Calculated properties

r2SCAN+U gives Cu2ZnMnIn2O6 in Pc, #7 a net magnetic moment of 0.00 μB/formula unit. N12 predicts that Sr2MnZnO2Se2 in Cm, #8 has a net magnetic moment of 0.00 μB/formula unit. HSE06+D3 predicts that D03 Fe3Al has a total magnetic moment of 8.38 μB/formula unit. r2SCAN predicts that Ba2SnGeO6 in Fm-3m, #225 has a magnetic moment per formula unit of 0.00 μB. optB86b-vdW predicts that Li2MgHgSb2 (lithium magnesium mercury antimonide) in I-42d, #122 has a magnetic moment per formula unit of 0.00 μB. PBEsol predicts that Ru2HfVN4 (ruthenium hafnium vanadium nitride) in R3m, #160 (remark: another spin order may be lower) has a net moment per formula unit of 0.99 μB. r2SCAN predicts that CuAl2S4 (copper aluminum sulfide) in Fd-3m, #227 has a net moment per formula unit of 0.00 μB. PBEsol predicts that GdTiO3 (gadolinium titanium oxide) in P6_3/mmc, #194 (remark: another spin order may be lower) has a total magnetic moment of 6.78 μB per formula unit. r2SCAN predicts that Y2BiThO4 (yttrium bismuth thorium oxide) in P4/mmm, #123 has a total spin moment of 0.00 μB/formula unit. r2SCAN gives Cs2KMoBr6 in Fm-3m (remark: other calculations of this phase find no net moment) a magnetic moment of 3.0 μB per formula unit. HSE06 predicts that UIr6Ge6 (uranium iridium germanide) in P6/mmm, #191 (remark: not the ground state) has a total spin moment per formula unit of 2.07 μB. r2SCAN predicts that intermetallic ReAg8 in I4/mmm, #139 (remark: another spin order may be lower) has a magnetic moment of 3.02 μB per formula unit. r2SCAN+U gives Zn10Ni3O16 (zinc nickel oxide) in C2/m, #12 a magnetic moment per formula unit of 0.00 μB. r2SCAN predicts that W3In in P4/nmm has a total spin moment of 0.00 μB per formula unit. r2SCAN predicts that AlRhF6 (aluminum rhodium fluoride) in R-3, #148 has a magnetic moment per formula unit of 0.00 μB. r2SCAN predicts that TiTa2Nb2Ni14Te in I4mm, #107 has a total spin moment per formula unit of 0.00 μB.